Simulation summary

We ran HISS on trigonal AgIrS2 (space group P-3m1) and found that its conventional cell volume is 70.05 Å³ and its number of formula units Z is 1.
When orthorhombic BaAuSeF (space group Cmme) is calculated with r2SCAN+rVV10, the conventional cell volume is 369.4 Å³ and the number of atoms in the cell is 16.
We ran MACE-MPA-0 (machine-learned potential) on hexagonal cobalt metal (space group P6/mmm) and found that its conventional cell volume (3 atoms) is 33.55 Å³.
We ran MACE-MPA-0 (machine-learned potential) on Ag2In (space group P63/mmc) and found that its conventional cell volume is 118.7 Å³ and its number of formula units Z is 2.
We ran HSEsol on tetragonal RhPt3Zn4 (space group P4/mmm) and found that its conventional cell volume is 108.5 Å³, its number of atoms in the cell is 8 and its volume per atom is 13.56 Å³.
When orthorhombic Pd6AgAl2 (space group Fmmm) is calculated with r2SCAN, the conventional cell volume is 532.9 Å³ and the number of formula units Z is 4.
When cubic Sc6Rh8Ir8Si7 (space group Fm-3m) is calculated with r2SCAN, the conventional cell volume (Z = 4) is 1723 Å³ and the volume per atom is 14.85 Å³.
When orthorhombic germanium (space group Cmcm) is calculated with SevenNet-l3i5 (machine-learned potential), the conventional cell volume (24 atoms) is 618.6 Å³.
When L12 MnPt3 is calculated with PBEsol, the conventional cell volume (Z = 1) is 58.05 Å³.
We ran PET-OMat-S (machine-learned potential) on tetragonal MnCo2AuN (space group P4/mmm) and found that its conventional cell volume is 58.18 Å³ and its number of formula units Z is 1.
When tetragonal K2TlPO4 (space group I-42m) is calculated with r2SCAN, the conventional cell volume is 284.1 Å³ and the number of atoms in the cell is 16.
We ran r2SCAN+rVV10 on cubic Ir4SnBi12 (space group Im-3) and found that its conventional cell volume is 921.4 Å³ and its number of atoms in the cell is 34.
We ran LDA on RhNi (space group P4/mmm) and found that its conventional cell volume (2 atoms) is 23.44 Å³ and its volume per atom is 11.72 Å³.
When tetragonal CuAg (space group I4_1/amd) is calculated with PBEsol+D3(BJ), the conventional cell volume (Z = 4) is 107.7 Å³.
We ran r2SCAN+rVV10 on ZnF2 (space group Pbcn) and found that its conventional cell volume is 134.5 Å³, its number of atoms in the cell is 12 and its volume per atom is 11.21 Å³.
When tetragonal Rb2HgTeO4 (space group I-4) is calculated with r2SCAN+rVV10, the conventional cell volume (16 atoms) is 392.2 Å³.